## BiInO$_{3}$/PbHfO$_{3}$, (001) orientation, at the in-plane lattice constant of PbHfO$_{3}$
a dielectric-dependent hybrid + spin-orbit coupling results
remark: this method failed a lab check: barrier for electrons
barrier height for electrons going from BiInO$_{3}$ to PbHfO$_{3}$: 0.063 eV

## In0.25Al0.125Ga0.625As/Al0.1875Ga0.8125As0.75P0.25 on GaAs(001)
HSE06 + spin-orbit coupling results
barrier height for electrons going from In$_{0.25}$Al$_{0.125}$Ga$_{0.625}$As to Al$_{0.1875}$Ga$_{0.8125}$As$_{0.75}$P$_{0.25}$: 0.361 eV
barrier height for holes going from In$_{0.25}$Al$_{0.125}$Ga$_{0.625}$As to Al$_{0.1875}$Ga$_{0.8125}$As$_{0.75}$P$_{0.25}$: 0.215 eV
computed energy gap of In$_{0.25}$Al$_{0.125}$Ga$_{0.625}$As: 1.16 eV
computed energy gap of Al$_{0.1875}$Ga$_{0.8125}$As$_{0.75}$P$_{0.25}$: 1.73 eV

## CaHf$_{x}$Ti$_{1-x}$O$_{3}$ (x = 0.75)/KNbO$_{3}$, (001) orientation, at the in-plane lattice constant of SrTiO$_{3}$
a dielectric-dependent hybrid + spin-orbit coupling results
remark: this method failed a lab check: barrier for electrons
barrier height for electrons going from CaHf$_{0.75}$Ti$_{0.25}$O$_{3}$ to KNbO$_{3}$: -1.948 eV

## Al$_{x}$Ga$_{1-x}$As (x = 0.9375)/In$_{x}$Al$_{1-x}$P (x = 0.625), (001) orientation, at the in-plane lattice constant of GaAs
HSE06 + spin-orbit coupling results
barrier height for electrons going from Al$_{0.9375}$Ga$_{0.0625}$As to In$_{0.625}$Al$_{0.375}$P: 0.094 eV
barrier height for holes going from Al$_{0.9375}$Ga$_{0.0625}$As to In$_{0.625}$Al$_{0.375}$P: 0.123 eV
computed energy gap of Al$_{0.9375}$Ga$_{0.0625}$As: 1.968 eV
computed energy gap of In$_{0.625}$Al$_{0.375}$P: 2.185 eV

## In$_{x}$Al$_{1-x}$As (x = 0.25)/Ge, (110) orientation, at the in-plane lattice constant of In$_{0.25}$Al$_{0.75}$As
HSE06 + spin-orbit coupling results
remark: this method failed a lab check: barrier for electrons
barrier height for electrons going from In$_{0.25}$Al$_{0.75}$As to Ge: -0.527 eV

## β-Al$_{0.25}$In$_{0.25}$Ga$_{1.5}$O$_{3}$/β-Al$_{1.25}$In$_{0.25}$Ga$_{0.5}$O$_{3}$, (001) orientation, at the in-plane lattice constant of β-Ga$_{2}$O$_{3}$
a dielectric-dependent hybrid + spin-orbit coupling results
barrier height for electrons going from β-Al$_{0.25}$In$_{0.25}$Ga$_{1.5}$O$_{3}$ to β-Al$_{1.25}$In$_{0.25}$Ga$_{0.5}$O$_{3}$: 0.657 eV
computed energy gap of β-Al$_{0.25}$In$_{0.25}$Ga$_{1.5}$O$_{3}$: 5.036 eV
computed energy gap of β-Al$_{1.25}$In$_{0.25}$Ga$_{0.5}$O$_{3}$: 5.923 eV

## ZnSe$_{1-x}$Te$_{x}$ (x = 0.25)/MgSe, (001) orientation, at the in-plane lattice constant of InP
HSE06 + spin-orbit coupling results
barrier height for electrons going from ZnSe$_{0.75}$Te$_{0.25}$ to MgSe: 0.400 eV
barrier height for holes going from ZnSe$_{0.75}$Te$_{0.25}$ to MgSe: 1.299 eV
computed energy gap of ZnSe$_{0.75}$Te$_{0.25}$: 1.824 eV
computed energy gap of MgSe: 3.524 eV

## ZnTe/CdS$_{1-x}$Se$_{x}$ (x = 0.625), (001) orientation, at the in-plane lattice constant of GaSb
HSE06 + spin-orbit coupling results
barrier height for electrons going from ZnTe to CdS$_{0.375}$Se$_{0.625}$: -1.301 eV
barrier height for holes going from ZnTe to CdS$_{0.375}$Se$_{0.625}$: 0.884 eV
computed energy gap of ZnTe: 1.959 eV
computed energy gap of CdS$_{0.375}$Se$_{0.625}$: 1.541 eV

## Al$_{x}$Ga$_{1-x}$Sb (x = 0.75)/In$_{x}$Ga$_{1-x}$Sb (x = 0.25), (001) orientation, at the in-plane lattice constant of InAs
HSE06 + spin-orbit coupling results
barrier height for electrons going from Al$_{0.75}$Ga$_{0.25}$Sb to In$_{0.25}$Ga$_{0.75}$Sb: -0.498 eV
barrier height for holes going from Al$_{0.75}$Ga$_{0.25}$Sb to In$_{0.25}$Ga$_{0.75}$Sb: -0.404 eV
computed energy gap of Al$_{0.75}$Ga$_{0.25}$Sb: 1.313 eV
computed energy gap of In$_{0.25}$Ga$_{0.75}$Sb: 0.411 eV

## In$_{x}$Ga$_{1-x}$As (x = 0.4375)/In$_{0.0625}$Al$_{0.9375}$As$_{0.4375}$Sb$_{0.5625}$, (001) orientation, at the in-plane lattice constant of InP
HSE06 + spin-orbit coupling results
barrier height for electrons going from In$_{0.4375}$Ga$_{0.5625}$As to In$_{0.0625}$Al$_{0.9375}$As$_{0.4375}$Sb$_{0.5625}$: 0.904 eV
barrier height for holes going from In$_{0.4375}$Ga$_{0.5625}$As to In$_{0.0625}$Al$_{0.9375}$As$_{0.4375}$Sb$_{0.5625}$: -0.064 eV
computed energy gap of In$_{0.4375}$Ga$_{0.5625}$As: 0.627 eV
computed energy gap of In$_{0.0625}$Al$_{0.9375}$As$_{0.4375}$Sb$_{0.5625}$: 1.467 eV

## Hg$_{x}$Mg$_{1-x}$Se (x = 0.6875)/CdS$_{1-x}$Se$_{x}$ (x = 0.625), (001) orientation, at the in-plane lattice constant of CdS$_{0.25}$Se$_{0.75}$
HSE06 + spin-orbit coupling results
barrier height for electrons going from Hg$_{0.6875}$Mg$_{0.3125}$Se to CdS$_{0.375}$Se$_{0.625}$: 0.537 eV
barrier height for holes going from Hg$_{0.6875}$Mg$_{0.3125}$Se to CdS$_{0.375}$Se$_{0.625}$: 0.332 eV
computed energy gap of Hg$_{0.6875}$Mg$_{0.3125}$Se: 0.709 eV
computed energy gap of CdS$_{0.375}$Se$_{0.625}$: 1.578 eV

## Zn$_{x}$Cd$_{1-x}$Se (x = 0.3125)/Cd$_{0.3125}$Mg$_{0.6875}$S$_{0.5}$Se$_{0.5}$, (001) orientation, at the in-plane lattice constant of Zn$_{0.25}$Cd$_{0.75}$Se
HSE06 + spin-orbit coupling results
barrier height for electrons going from Zn$_{0.3125}$Cd$_{0.6875}$Se to Cd$_{0.3125}$Mg$_{0.6875}$S$_{0.5}$Se$_{0.5}$: 0.682 eV
barrier height for holes going from Zn$_{0.3125}$Cd$_{0.6875}$Se to Cd$_{0.3125}$Mg$_{0.6875}$S$_{0.5}$Se$_{0.5}$: 0.674 eV
computed energy gap of Zn$_{0.3125}$Cd$_{0.6875}$Se: 1.56 eV
computed energy gap of Cd$_{0.3125}$Mg$_{0.6875}$S$_{0.5}$Se$_{0.5}$: 2.91 eV

## GaAs$_{1-x}$Sb$_{x}$ (x = 0.5625)/In$_{x}$Al$_{1-x}$As (x = 0.6875), (001) orientation, at the in-plane lattice constant of InP
HSE06 + spin-orbit coupling results
barrier height for electrons going from GaAs$_{0.4375}$Sb$_{0.5625}$ to In$_{0.6875}$Al$_{0.3125}$As: -0.237 eV
barrier height for holes going from GaAs$_{0.4375}$Sb$_{0.5625}$ to In$_{0.6875}$Al$_{0.3125}$As: 0.547 eV
computed energy gap of GaAs$_{0.4375}$Sb$_{0.5625}$: 0.693 eV
computed energy gap of In$_{0.6875}$Al$_{0.3125}$As: 1.003 eV

## Zn$_{x}$Cd$_{1-x}$Se (x = 0.1875)/Cd$_{0.5625}$Mg$_{0.4375}$S$_{0.5625}$Se$_{0.4375}$, (001) orientation, at the in-plane lattice constant of InP
HSE06 + spin-orbit coupling results
barrier height for electrons going from Zn$_{0.1875}$Cd$_{0.8125}$Se to Cd$_{0.5625}$Mg$_{0.4375}$S$_{0.5625}$Se$_{0.4375}$: 0.457 eV
barrier height for holes going from Zn$_{0.1875}$Cd$_{0.8125}$Se to Cd$_{0.5625}$Mg$_{0.4375}$S$_{0.5625}$Se$_{0.4375}$: 0.638 eV
computed energy gap of Zn$_{0.1875}$Cd$_{0.8125}$Se: 1.46 eV
computed energy gap of Cd$_{0.5625}$Mg$_{0.4375}$S$_{0.5625}$Se$_{0.4375}$: 2.55 eV

## β-Al$_{0.75}$In$_{0.5}$Ga$_{0.75}$O$_{3}$/β-Al$_{x}$In$_{1-x}$GaO$_{3}$ (x = 0.75), ($\bar{2}$01) orientation, at the in-plane lattice constant of β-Al$_{0.75}$In$_{0.5}$Ga$_{0.75}$O$_{3}$
a dielectric-dependent hybrid + spin-orbit coupling results
barrier height for electrons going from β-Al$_{0.75}$In$_{0.5}$Ga$_{0.75}$O$_{3}$ to β-Al$_{0.75}$In$_{0.25}$GaO$_{3}$: 0.188 eV
computed energy gap of β-Al$_{0.75}$In$_{0.5}$Ga$_{0.75}$O$_{3}$: 4.957 eV
computed energy gap of β-Al$_{0.75}$In$_{0.25}$GaO$_{3}$: 5.305 eV

## Na$_{x}$Ag$_{1-x}$SbO$_{3}$ (x = 0.5)/LaGaO$_{3}$, (001) orientation, at the in-plane lattice constant of Na$_{0.5}$Ag$_{0.5}$SbO$_{3}$
a dielectric-dependent hybrid + spin-orbit coupling results
remark: this method failed a lab check: barrier for electrons
barrier height for electrons going from Na$_{0.5}$Ag$_{0.5}$SbO$_{3}$ to LaGaO$_{3}$: 3.587 eV

## InAs$_{1-x}$Sb$_{x}$ (x = 0.3125)/In$_{x}$Al$_{1-x}$Sb (x = 0.125), (001) orientation, at the in-plane lattice constant of Al$_{0.25}$Ga$_{0.75}$Sb
HSE06 + spin-orbit coupling results
remark: a layer has next to no gap
barrier height for electrons going from InAs$_{0.6875}$Sb$_{0.3125}$ to In$_{0.125}$Al$_{0.875}$Sb: 1.32 eV
barrier height for holes going from InAs$_{0.6875}$Sb$_{0.3125}$ to In$_{0.125}$Al$_{0.875}$Sb: 0.0505 eV
computed energy gap of In$_{0.125}$Al$_{0.875}$Sb: 1.37 eV

## NaTaO$_{3}$/KTaO$_{3}$, (001) orientation, at the in-plane lattice constant of AgTa$_{0.75}$Nb$_{0.25}$O$_{3}$
a dielectric-dependent hybrid + spin-orbit coupling results
remark: this method failed a lab check: barrier for electrons
barrier height for electrons going from NaTaO$_{3}$ to KTaO$_{3}$: -0.470 eV

## In$_{x}$Al$_{1-x}$As (x = 0.5)/AlAs$_{1-x}$Sb$_{x}$ (x = 0.6875), (001) orientation, at the in-plane lattice constant of InP
HSE06 + spin-orbit coupling results
barrier height for electrons going from In$_{0.5}$Al$_{0.5}$As to AlAs$_{0.3125}$Sb$_{0.6875}$: 0.389 eV
barrier height for holes going from In$_{0.5}$Al$_{0.5}$As to AlAs$_{0.3125}$Sb$_{0.6875}$: -0.495 eV
computed energy gap of In$_{0.5}$Al$_{0.5}$As: 1.429 eV
computed energy gap of AlAs$_{0.3125}$Sb$_{0.6875}$: 1.324 eV

## InAs/InAs$_{1-x}$P$_{x}$ (x = 0.625), (001) orientation, at the in-plane lattice constant of GaAs$_{0.375}$Sb$_{0.625}$
HSE06 + spin-orbit coupling results
barrier height for electrons going from InAs to InAs$_{0.375}$P$_{0.625}$: 0.296 eV
barrier height for holes going from InAs to InAs$_{0.375}$P$_{0.625}$: 0.330 eV
computed energy gap of InAs: 0.319 eV
computed energy gap of InAs$_{0.375}$P$_{0.625}$: 0.945 eV

## AlAs$_{1-x}$P$_{x}$ (x = 0.5625)/GaP$_{1-x}$Sb$_{x}$ (x = 0.125), (110) orientation, at the in-plane lattice constant of GaAs
HSE06 + spin-orbit coupling results
barrier height for electrons going from AlAs$_{0.4375}$P$_{0.5625}$ to GaP$_{0.875}$Sb$_{0.125}$: 0.241 eV
barrier height for holes going from AlAs$_{0.4375}$P$_{0.5625}$ to GaP$_{0.875}$Sb$_{0.125}$: -0.666 eV
computed energy gap of AlAs$_{0.4375}$P$_{0.5625}$: 1.989 eV
computed energy gap of GaP$_{0.875}$Sb$_{0.125}$: 1.564 eV

## Si$_{1-x}$Ge$_{x}$ (x = 0.25)/Si$_{0.875}$Ge$_{0.09375}$Sn$_{0.03125}$, (001) orientation, at the in-plane lattice constant of Si$_{0.34375}$Ge$_{0.65625}$
HSE06 + spin-orbit coupling results
barrier height for electrons going from Si$_{0.75}$Ge$_{0.25}$ to Si$_{0.875}$Ge$_{0.09375}$Sn$_{0.03125}$: -0.0443 eV
barrier height for holes going from Si$_{0.75}$Ge$_{0.25}$ to Si$_{0.875}$Ge$_{0.09375}$Sn$_{0.03125}$: 0.0425 eV
computed energy gap of Si$_{0.75}$Ge$_{0.25}$: 0.768 eV
computed energy gap of Si$_{0.875}$Ge$_{0.09375}$Sn$_{0.03125}$: 0.766 eV

## In$_{x}$Al$_{1-x}$P (x = 0.625)/Al$_{0.75}$Ga$_{0.25}$As$_{0.625}$P$_{0.375}$, (001) orientation, at the in-plane lattice constant of GaAs
HSE06 + spin-orbit coupling results
barrier height for electrons going from In$_{0.625}$Al$_{0.375}$P to Al$_{0.75}$Ga$_{0.25}$As$_{0.625}$P$_{0.375}$: -0.170 eV
barrier height for holes going from In$_{0.625}$Al$_{0.375}$P to Al$_{0.75}$Ga$_{0.25}$As$_{0.625}$P$_{0.375}$: -0.105 eV
computed energy gap of In$_{0.625}$Al$_{0.375}$P: 2.185 eV
computed energy gap of Al$_{0.75}$Ga$_{0.25}$As$_{0.625}$P$_{0.375}$: 1.910 eV

## BaSnO$_{3}$/Y$_{0.5}$Bi$_{0.5}$Al$_{0.25}$Lu$_{0.75}$O$_{3}$, (001) orientation, at the in-plane lattice constant of Y$_{0.5}$Bi$_{0.5}$Al$_{0.25}$Lu$_{0.75}$O$_{3}$
a dielectric-dependent hybrid + spin-orbit coupling results
remark: this method failed a lab check: barrier for electrons
barrier height for electrons going from BaSnO$_{3}$ to Y$_{0.5}$Bi$_{0.5}$Al$_{0.25}$Lu$_{0.75}$O$_{3}$: 2.178 eV